{"formula": "orthorhombic In5Au3Ba2", "sg": "Ibam", "xc": "r2SCAN meta-GGA", "electric field gradient Vzz at Ba [×10²¹ V/m²]": 4.07, "ηQ(Ba)": 0.12, "absolute value of eQV_zz/h at the barium nucleus [MHz]": 23.2, "maximum barium nuclear quadrupole resonance (NQR) frequency [MHz]": 11.6}
{"formula": "orthorhombic AlMgBa2", "sg": "Cmcm", "xc": "r2SCAN meta-GGA", "site-projected magnetic moment of Ba [Bohr magnetons]": 0.07, "site-projected magnetic moment of Al [Bohr magnetons]": -0.03}
{"formula": "tetragonal Zn2Cu4NiMg", "sg": "P4/mmm", "xc": "r2SCAN meta-GGA", "mean Bader charge on magnesium atoms [e]": 1.58, "mean Bader charge on nickel atoms [e]": -0.14, "mean Bader charge on copper atoms [e]": -0.34, "mean Bader charge on zinc atoms [e]": -0.05}
{"formula": "Nb3SeI3Br4", "sg": "P3m1", "case": "at 600 K", "xc": "r²SCAN+rVV10", "median vg of heat-carrying phonons along the direction of lowest κ [km s⁻¹]": 1.3, "median τph (heat carriers, lowest-κ direction) [ps]": 16}